Calculated properties

Formula	Space group	Theory	Result
Hf2IrPt	Cmcm	r2SCAN meta-GGA	states at the Fermi level per eV per atom of its element (Hf 5d) 0.53; states at the Fermi level per eV per atom of its element (Ir 5d) 0.22; states at the Fermi level per eV per atom of its element (Pt 5d) 0.20
hexagonal Sr2PdAuAs2 (strontium palladium gold arsenide)	P-6m2	r2SCAN meta-GGA	states at the Fermi level per eV per atom of its element (Sr 4d) 0.094; states at the Fermi level per eV per atom of its element (Pd 4d) 0.24; states at the Fermi level per eV per atom of its element (Au 5d) 0.066; states at the Fermi level per eV per atom of its element (As 4s) 0.017; states at the Fermi level per eV per atom of its element (As 4p) 0.26
orthorhombic NiIrGe2 (nickel iridium germanide)	Pmc2_1	r2SCAN meta-GGA	states at the Fermi level per eV per atom of its element (Ni 3d) 0.31; states at the Fermi level per eV per atom of its element (Ir 5d) 0.35; states at the Fermi level per eV per atom of its element (Ge 4s) 0.037; states at the Fermi level per eV per atom of its element (Ge 4p) 0.17
orthorhombic Zr-Pt-Zn compound ZrPtZn2	Cmcm	r2SCAN meta-GGA	states at the Fermi level per eV per atom of its element (Zr 4d) 1.35; states at the Fermi level per eV per atom of its element (Pt 5d) 0.23; states at the Fermi level per eV per atom of its element (Zn 3d) 0.016
Ta2Nb3Ru	Cmmm	r2SCAN meta-GGA	states at the Fermi level per eV per atom of its element (Ta 5d) 0.60; states at the Fermi level per eV per atom of its element (Nb 4d) 0.54; states at the Fermi level per eV per atom of its element (Ru 4d) 0.35
SrCaGa2Sn2	P63/mmc	r2SCAN meta-GGA	states at the Fermi level per eV per atom of its element (Sr 4d) 0.14; states at the Fermi level per eV per atom of its element (Ca 3d) 0.063; states at the Fermi level per eV per atom of its element (Ga 4s) 0.039; states at the Fermi level per eV per atom of its element (Ga 4p) 0.039; states at the Fermi level per eV per atom of its element (Sn 5s) 0.012; states at the Fermi level per eV per atom of its element (Sn 5p) 0.057
Ca2ScHfBi4	P2/m	r2SCAN+rVV10	states at the Fermi level per eV per atom of its element (Ca 3d) 0.13; states at the Fermi level per eV per atom of its element (Sc 3d) 0.19; states at the Fermi level per eV per atom of its element (Hf 5d) 0.20; states at the Fermi level per eV per atom of its element (Bi 6s) 0.003; states at the Fermi level per eV per atom of its element (Bi 6p) 0.32
cubic Hf-Mn-Ru compound Hf2MnRu	Fm-3m	r2SCAN meta-GGA	states at the Fermi level per eV per atom of its element (Hf 5d) 0.37; states at the Fermi level per eV per atom of its element (Mn 3d) 0.77; states at the Fermi level per eV per atom of its element (Ru 4d) 0.26
orthorhombic Ni-Rh-Pt compound NiRh2Pt5	Fmmm	r2SCAN meta-GGA	states at the Fermi level per eV per atom of its element (Ni 3d) 1.10; states at the Fermi level per eV per atom of its element (Rh 4d) 1.25; states at the Fermi level per eV per atom of its element (Pt 5d) 0.86
trigonal La3Ga5TaO14 (lanthanum gallium tantalum oxide)	P321	r2SCAN meta-GGA	states at the Fermi level per eV per atom of its element (La 5d) 0.041; states at the Fermi level per eV per atom of its element (La 4f) 0.093; states at the Fermi level per eV per atom of its element (Ga 4s) 0.099; states at the Fermi level per eV per atom of its element (Ga 4p) 0.024; states at the Fermi level per eV per atom of its element (Ta 5d) 1.84; states at the Fermi level per eV per atom of its element (O 2p) 0.025
orthorhombic Ni-Au-Sn compound NiAuSn	Pnma	r2SCAN meta-GGA	states at the Fermi level per eV per atom of its element (Ni 3d) 0.57; states at the Fermi level per eV per atom of its element (Au 5d) 0.098; states at the Fermi level per eV per atom of its element (Sn 5s) 0.075; states at the Fermi level per eV per atom of its element (Sn 5p) 0.38
tetragonal Ca2AuGe (calcium gold germanide)	P4/mmm	r2SCAN meta-GGA	states at the Fermi level per eV per atom of its element (Ca 3d) 0.23; states at the Fermi level per eV per atom of its element (Au 5d) 0.055; states at the Fermi level per eV per atom of its element (Ge 4s) 0.031; states at the Fermi level per eV per atom of its element (Ge 4p) 0.68
Sr2PtIn6	P-3m1	r2SCAN meta-GGA	states at the Fermi level per eV per atom of its element (Sr 4d) 0.46; states at the Fermi level per eV per atom of its element (Pt 5d) 0.36; states at the Fermi level per eV per atom of its element (In 5s) 0.078; states at the Fermi level per eV per atom of its element (In 5p) 0.38
orthorhombic Gd3Ru2Ge3 (gadolinium ruthenium germanide)	Cmcm	r2SCAN meta-GGA	states at the Fermi level per eV per atom of its element (Gd 5d) 0.45; states at the Fermi level per eV per atom of its element (Gd 4f) 0.028; states at the Fermi level per eV per atom of its element (Ru 4d) 0.58; states at the Fermi level per eV per atom of its element (Ge 4s) 0.022; states at the Fermi level per eV per atom of its element (Ge 4p) 0.20
Ti4PtN2	Cmcm	r2SCAN meta-GGA	states at the Fermi level per eV per atom of its element (Ti 3d) 0.76; states at the Fermi level per eV per atom of its element (Pt 5d) 0.40; states at the Fermi level per eV per atom of its element (N 2p) 0.067
rhombohedral Y8C3NS4	R-3m	r2SCAN meta-GGA	states at the Fermi level per eV per atom of its element (Y 4d) 0.23; states at the Fermi level per eV per atom of its element (C 2p) 0.052; states at the Fermi level per eV per atom of its element (N 2p) 0.024; states at the Fermi level per eV per atom of its element (S 3p) 0.030
BaMgTl	P4/nmm	r2SCAN meta-GGA	states at the Fermi level per eV per atom of its element (Ba 5d) 0.66; states at the Fermi level per eV per atom of its element (Tl 6s) 0.021; states at the Fermi level per eV per atom of its element (Tl 6p) 1.10
rhombohedral Ce4CO3	R-3m	r2SCAN meta-GGA	states at the Fermi level per eV per atom of its element (Ce 5d) 0.37; states at the Fermi level per eV per atom of its element (Ce 4f) 0.89; states at the Fermi level per eV per atom of its element (C 2p) 0.050; states at the Fermi level per eV per atom of its element (O 2p) 0.023
rhombohedral Ba2Pd6AlB (barium palladium aluminum boride)	R-3m	r2SCAN meta-GGA	states at the Fermi level per eV per atom of its element (Ba 5d) 0.31; states at the Fermi level per eV per atom of its element (Pd 4d) 0.18; states at the Fermi level per eV per atom of its element (Al 3p) 0.49; states at the Fermi level per eV per atom of its element (B 2p) 0.91
orthorhombic La-Y-Pd compound LaY6Pd3	Cmc2_1	r2SCAN meta-GGA	states at the Fermi level per eV per atom of its element (La 5d) 0.91; states at the Fermi level per eV per atom of its element (La 4f) 0.11; states at the Fermi level per eV per atom of its element (Y 4d) 0.81; states at the Fermi level per eV per atom of its element (Pd 4d) 0.13
CaLa3Rh4O12	Pm	r2SCAN meta-GGA	states at the Fermi level per eV per atom of its element (Ca 3d) 0.034; states at the Fermi level per eV per atom of its element (La 5d) 0.047; states at the Fermi level per eV per atom of its element (La 4f) 0.017; states at the Fermi level per eV per atom of its element (Rh 4d) 1.02; states at the Fermi level per eV per atom of its element (O 2p) 0.22
tetragonal La-Ag-Zn compound LaAg2Zn4	I4/mmm	r2SCAN meta-GGA	states at the Fermi level per eV per atom of its element (La 5d) 0.65; states at the Fermi level per eV per atom of its element (La 4f) 0.12; states at the Fermi level per eV per atom of its element (Ag 4d) 0.041; states at the Fermi level per eV per atom of its element (Zn 3d) 0.005
orthorhombic Ca-Ag-In compound Ca3Ag2In9	Immm	r2SCAN meta-GGA	states at the Fermi level per eV per atom of its element (Ca 3d) 0.24; states at the Fermi level per eV per atom of its element (Ag 4d) 0.037; states at the Fermi level per eV per atom of its element (In 5s) 0.050; states at the Fermi level per eV per atom of its element (In 5p) 0.19
orthorhombic Mg2Pd3Si (magnesium palladium silicide)	Cmmm	r2SCAN meta-GGA	states at the Fermi level per eV per atom of its element (Pd 4d) 0.21; states at the Fermi level per eV per atom of its element (Si 3p) 0.41